First-principles data

| formula | space group | functional | remark | result |
|---|---|---|---|---|
| Cs2SiF6 | Fm-3m, no. 225 | PBEsol | - | unit cell volume (36 atoms) 693.4 Å³; volume per atom 19.26 Å³ |
| BaCaAu2Ag2 | P-3m1, no. 164 | PBEsol | - | unit cell volume 148.3 Å³; number of formula units Z 1; volume per atom 24.71 Å³ |
| La2Co4SiGe3 | Amm2, no. 38 | SevenNet-l3i5 (machine-learned potential) | - | unit cell volume 340.0 Å³; number of formula units Z 2 |
| zinc-blende InSb | F-43m, no. 216 | MS2 | - | unit cell volume (Z = 4) 279.9 Å³; volume per atom 34.99 Å³ |
| Sr2CaIr | Pnma, no. 62 | PBEsol | - | unit cell volume (Z = 4) 511.8 Å³; volume per atom 31.99 Å³ |
| SiO2 | I-4, no. 82 | MACE-MPA-0+D3(BJ) (machine-learned potential) | - | unit cell volume (24 atoms) 379.2 Å³ |
| Rb3Ge4 | Immm, no. 71 | r2SCAN | - | unit cell volume (Z = 2) 467.5 Å³ |
| natrochalcite-type RbH3Cu2S2O10 | - | r2SCAN | not the ground state | unit cell volume (36 atoms) 395.7 Å³; volume per atom 10.99 Å³ |
| YbZnGe | P63mc | r2SCAN | - | unit cell volume 119.3 Å³; number of formula units Z 2 |
| ScNiNO | Pmmm, no. 47 | r2SCAN | - | unit cell volume 41.08 Å³; number of atoms in the cell 4 |
| BaPtPb3 | I4mm, no. 107 | HSE06 | - | unit cell volume (10 atoms) 298.5 Å³ |
| Zn2WO5 | P-1 | r2SCAN | - | unit cell volume (Z = 2) 194.6 Å³ |